Calculated properties

C14H18Cl2N2O2 (space group P-1) by HSE06 → calculated direct band gap 4.49 eV, calculated Eg^SOC 4.30 eV
TaTiMn4B2 (space group Amm2), under uniaxial strain of +0.8% in the [100] direction by SOGGA → net spin moment 0.14 Bohr magnetons per atom
C8H4Cl2N2 (space group C2/c) by r²SCAN+rVV10 → ΔE_hull 291 meV per atom, cohesive energy per atom 5.20 eV per atom, theoretical density 1.76 g/cm³
HfNbS3Te (space group P3m1) by LDA → calculated band gap 0.00 eV
CeAs (space group Fm-3m) by r²SCAN+rVV10 → C_abs/V of a small sphere in water (400–700 nm) 11 μm²/μm³, C_abs/V of a small sphere in water (700–1350 nm) 3.5 μm²/μm³
VPd2Ge (space group I4/mmm) by PBEsol (remark: not the ground state) → cell volume per atom 14.1 Å^3/atom
Y2Au5Zn5 (space group Pmmm) by r2SCAN → reflectance trough wavelength 480 nm, reflectance at the local minimum of the reflection spectrum 39 %
Cu17GaP9 (space group I-4m2) by r2SCAN → net spin moment 0.00 Bohr magnetons per atom
Al4As3P (space group P-43m) by diffusion Monte Carlo on cohesion (with LDA's fixed nodes) → E_coh (DMC) 3.93 eV per atom
CrFe6Ge (space group Pm-3) by r2SCAN → DOS at EF 0.59 per eV per atom
MgAg8Au2 (space group C2/m) by r2SCAN → intraband plasma frequency 7.37 eV, RMS Fermi velocity 11.7 ×10⁵ m/s, product of resistivity and mean free path 11.1 ×10⁻¹⁶ Ω m², plasma frequency along the direction where it is lowest 7.26 eV, maximum plasma energy ħω_p 7.51 eV, resistivity–mean free path product along the best axis 10.8 ×10⁻¹⁶ Ω m²
RbCaPuBr6 (space group P-31c) by r²SCAN+U → plutonium site moment 4.81 μ_B
Th2RuSe (space group R-3m) by r²SCAN+rVV10 → reflectance trough wavelength 460 nm, reflectance at the local minimum of the reflection spectrum 39 %
LiMoP2O7 (space group P2_1) by r²SCAN+U → compression modulus 67 GPa
NaSrHfSbO6 (space group F-43m) by r2SCAN → ΔE_hull 9 meV per atom, cohesive energy per atom 5.59 eV per atom, theoretical density 6.49 g/cm³, energy of formation including the spin-orbit interaction -2.706 eV per atom
NiPt (space group R-3m) by PBEsol+DMFT → long-time d-shell moment in the paramagnet (maximum over sites) 0.476 μ_B, instantaneous d-shell moment (maximum over sites) 1.066 μ_B, mass enhancement factor 2.106
LaPd2In5 (space group Immm) by r2SCAN → 450 nm reflectance 59 %, 550 nm reflectance 62 %, 633 nm reflectance 63 %, 650 nm reflectance 63 %
HfNb2Sb (space group Cmcm) by HLE17 → density of states N(E) averaged over approximately EF ± 0.2 eV 0.801 states/eV per atom
La3Ir (space group Pnma), (100) face, slab thickness = 3.7 Å by HSEsol+SOC → work function Φ 2.56 eV
A15 Nb3Ge, substitutional vanadium on the niobium site, 1 in every 24 substituted by r²SCAN+rVV10 → ΔE_sub 0.16 eV
Ti3Pd2PtIn3 (space group P-62m) by MACE-MPA-0 (machine-learned potential) → cell volume per atom 17.9 Å^3/atom
alpha-GeTe by HISS+SOC → min. optical phonon freq. at Γ (imag. as negative) 121.8 cm-1
MnNiIr2 (space group P4/mmm) by r2SCAN → density of states at the Fermi level with spin-orbit coupling 0.74 per eV per atom, atomization energy per atom with SOC 5.36 eV per atom
Ca3CuZn2 (space group Pnma) by r2SCAN → DOS at EF 0.65 per eV per atom